First-principles data

At the r2SCAN meta-GGA level, monoclinic MgZn2Se3 (space group Cc) shows a volume of the unit cell of 573.4 Å³, a number of formula units Z of 4 and a volume per atom of 23.89 Å³.
At the MACE-MPA-0 (machine-learned potential) level, orthorhombic TlCu2Br3 (space group Cmcm) shows a volume of the unit cell of 700.6 Å³ and a number of atoms in the cell of 24.
At the DFT (PBEsol) level, TaCrRu2N4 (space group P3m1) shows a volume of the unit cell of 78.23 Å³, a number of formula units Z of 1 and a volume per atom of 9.779 Å³.
At the PET-OMat-S+D3(BJ) (machine-learned potential) level, BaTiP2S8 (space group P-3) shows a volume of the unit cell of 252.1 Å³ and a number of formula units Z of 1.
According to EAM (force field), orthorhombic PtNi (space group Pmmn) has a volume of the unit cell of 50.75 Å³ and a number of atoms in the cell of 4.
According to DFT (PBEsol), tetragonal Mg5Zn3O8 (space group I4/mmm) has a volume of the unit cell of 304.3 Å³ and a number of atoms in the cell of 32.
At the r2SCAN+rVV10 level, tetragonal Hg2SnGeAs4 (space group I-4) shows a volume of the unit cell of 424.6 Å³ and a number of formula units Z of 2.
At the r2SCAN meta-GGA level, KCaHf2O6 (space group Cmmm) shows a volume of the unit cell of 271.9 Å³ and a number of atoms in the cell of 20.
At the PBE+U level, Mn3Sb4O6F6 (space group I-43m) shows a volume of the unit cell of 625.1 Å³ and a number of atoms in the cell of 38.
At the DFT (PBE) level, hexagonal LuInO3 (space group P63/mmc) shows a volume of the unit cell of 138.7 Å³, a number of atoms in the cell of 10 and a volume per atom of 13.87 Å³.
At the r2SCAN meta-GGA level, Mg8Rh (space group I4/mmm) shows a volume of the unit cell (Z = 2) of 362.7 Å³.
According to DFT-LDA, monoclinic Si (space group C2/m) has a volume of the unit cell (16 atoms) of 325.1 Å³.
At the SevenNet-l3i5 (machine-learned potential) level, monoclinic Pd4SiGe3 (space group Pm) shows a volume of the unit cell of 130.5 Å³ and a number of atoms in the cell of 8.
According to HSE06 hybrid DFT, La4Pd3Rh (space group P-1) has a volume of the unit cell (Z = 2) of 403.4 Å³.
According to r2SCAN+U, tetragonal Ca3FeAlZr2SiO12 (space group I-42d) has a volume of the unit cell of 1974 Å³ and a number of atoms in the cell of 160.
At the vdW-DF2 level, orthorhombic CdSnS3 (space group Pnma) shows a volume of the unit cell (Z = 4) of 491.9 Å³.